Computed values

hcp Ti (temperature: 300 K) was studied in r²SCAN, where its cubic forces at classical thermal displacements percent of harmonic equals 15, its four phonon percent of heat carrying phonons scattering equals 5 and its tunnelling percent of conductivity equals 1.
Ca2SnO4 in Pbam (at 600 K) was studied in r²SCAN, where its cubic forces at classical thermal displacements percent of harmonic equals 23, its four phonon percent of heat carrying phonons scattering equals 11 and its tunnelling percent of conductivity equals 10.
triclinic CaSi2B2O8 in P-1 (temperature: 300 K) was studied in r²SCAN, where its cubic forces at classical thermal displacements percent of harmonic equals 10, its four phonon percent of heat carrying phonons scattering equals 7 and its tunnelling percent of conductivity equals 22.
Within r²SCAN, Y2Ti2O5S2 in I4/mmm (at 300 K) is found to have a cubic forces at classical thermal displacements percent of harmonic of 15, a four phonon percent of heat carrying phonons scattering of 6 and a tunnelling percent of conductivity of 7.